We ran PET-MAD-S 1.6 (machine-learned potential) on Cl4 Rb2 Zn1 in I4/mmm, #139 and found that its lowest optical-branch frequency at the BZ center (negative for an imaginary mode) is 59.61 cm⁻¹. We ran r2SCAN+rVV10 on Cs2 O3 Po1 in P321, #150 and found that its Cs 5p electron count per atom (filled states) is 5.9, its barycentre of the filled part of the Cs 5p band referenced to the valence band edge Ev is -6.66 eV, its Po 6p electron count per atom (filled states) is 2.1, its barycentre of the filled part of the Po 6p band referenced to the valence band edge Ev is -2.99 eV, its O 2p electron count per atom (filled states) is 5.1 and its barycentre of the filled part of the O 2p band referenced to the valence band edge Ev is -1.14 eV. We ran WC on Cr1 Ge1 Ir2 in Fm-3m, #225 and found that its formation energy from the elements is 0.0 eV atom⁻¹. When ordered BaSi0.5Ge0.5O3 in P21, #4 is calculated with HSE06, the computed band gap is 5.8 eV. When Fe1 O5 V2 in Cmcm, #63 is calculated with r2SCAN+U, the 44 component of the elastic stiffness tensor in Voigt notation is 84.6 GPa, the 55 component of the elastic stiffness tensor in Voigt notation is 89.3 GPa and the 66 component of the elastic stiffness tensor in Voigt notation is 51.6 GPa. We ran r2SCAN on a neutral Mn-on-Ni antisite in Bi2MnNiO6 in P21/c (40-atom cell) and found that its mean outward relaxation of the nearest neighbours around the defect is -0.012 Å and its maximum change in position of a host atom is 0.035 Å. We ran HSE06 + spin-orbit coupling on the junction between Cd0.6875Mg0.3125S0.4375Se0.5625 and CdS on InP(001) and found that its conduction-band offset (CdS minus Cd0.6875Mg0.3125S0.4375Se0.5625) is -0.294 eV, its valence-band offset (Cd0.6875Mg0.3125S0.4375Se0.5625 minus CdS) is 0.189 eV, its computed bandgap of Cd0.6875Mg0.3125S0.4375Se0.5625 is 2.197 eV and its computed bandgap of CdS is 2.092 eV. We ran optB88-vdW on neutral aluminum on the gallium site (site 2 of 3) in Al3 Ga3 P5 Sb1 in P3m1, #156 (36-atom supercell, referenced to the pure elements) (remark: doubtful: it includes the strain energy of another functional's geometry) and found that its E_f is -0.3 eV. We ran r2SCAN+rVV10 on Bi2 Sb1 Te6 Y1 in P2/m, #10 and found that its volume is 35 Å³ per atom. We ran r2SCAN+rVV10 shifted to the HSE06 gap on SO3 in Ama2 and found that its index of refraction for a-polarized light (589 nm) is 1.63, its refractive index nb at 589 nm is 1.69 and its refractive index n in the crystallographic c direction at λ = 589 nm is 1.68. We ran r2SCAN on F12 Hg6 Na1 in R-3, #148 and found that its closest Na–F contact distance is 2.28 Å and its closest Hg–F contact distance is 2.30 Å. When CuPO3F in P-1 is calculated with r2SCAN, the 45 component of the elastic stiffness tensor in Voigt notation is -1.8 GPa, the 46 component of the elastic stiffness tensor in Voigt notation is 0.4 GPa and the 56 component of the elastic stiffness tensor in Voigt notation is -5.6 GPa. We ran r2SCAN on Pd1 Sn1 Tm1 in P-62m, #189 and found that its vibrational free energy F_vib at T = 50 K is 20 meV per atom, its vibrational free energy F_vib at T = 100 K is 14 meV per atom, its vibrational free energy F_vib at T = 200 K is -13 meV per atom, its vibrational free energy F_vib at T = 298 K is -51 meV per atom, its vibrational free energy F_vib at T = 600 K is -213 meV per atom and its vibrational free energy F_vib at T = 1000 K is -487 meV per atom. When Ho1 O6 Os1 Sr2 in C2/m, #12 is calculated with r2SCAN (remark: 4f levels left out), the hull distance is 0.0 meV per atom, the density ρ is 7.58 g/cm3, the total mag. moment w/o 4f contribution is 0.00 μB per formula unit and the formation energy with SOC is -2.766 eV atom⁻¹. We ran r2SCAN+rVV10 on AgIn3P2Se2 in P-4m2 and found that its mean force-constant self-term for Ag is 51 N/m, its mean force-constant self-term for In is 140 N/m, its mean force-constant self-term for P is 167 N/m and its mean force-constant self-term for Se is 120 N/m. When Ga3 Pt3 Sc1 in R-3, #148 is calculated with PBEsol, the mean density of states in a window of roughly ±0.4 eV centred on EF is 0.285 states/eV per atom, the Voigt–Reuss–Hill shear modulus is 64.27 GPa, the E_VRH is 169.9 GPa, the elastic constant C11 is 247.6 GPa, the elastic constant C12 is 105.2 GPa and the elastic constant C13 is 121.5 GPa. We ran r2SCAN on Ir1 Ni3 V1 in Cm, #8 and found that its magnetic moment is 0.3 μ_B/atom. We ran r2SCAN on Au1 Ca1 In2 Pt1 in P4/nmm, #129 and found that its imaginary part of the interband dielectric function at 0.5 eV is 88, its imaginary part of the interband dielectric function at 0.75 eV is 60, its imaginary part of the interband dielectric function at 1 eV is 42, its imaginary part of the interband dielectric function at 1.25 eV is 25, its imaginary part of the interband dielectric function at 1.5 eV is 17 and its imaginary part of the interband dielectric function at 2 eV is 9.9. When ordered Cs2Ga0.5Al0.5Sb2 in Pnma, #62 is calculated with r2SCAN, the volume is 44 Å³ per atom. When P63/mmc K3Sb(0001) on R-3m RbTmO2(0001) is calculated with r2SCAN+rVV10, the interfacial work of separation is 0.743 J m-2, the shortest interatomic distance across the interface is 2.57 Å and the interface dipole potential is 3.00 eV. When H7 Os1 Rb3 in P42/mnm, #136 is calculated with r2SCAN, the formation energy from the elements is -0.3 eV atom⁻¹. We ran r2SCAN on Mg1 O8 S2 Sr1 in R-3, #148 and found that its hull distance is 20 meV per atom, its cohesive energy per atom is 4.93 eV atom⁻¹ and its density ρ is 3.58 g/cm3. We ran HSE06 on ordered Cd0.2Zn0.8S0.4Se0.6 in R3m, #160 ((0001) plane strained biaxially by +1.2%) and found that its volume is 23 Å³ per atom. When Fm-3m NiSi2(111) on R-3m Sb2Te2Se(0001) is calculated with r2SCAN+rVV10 (remark: this method failed a lab check: work of separation), the interfacial work of separation is 0.53 J m-2.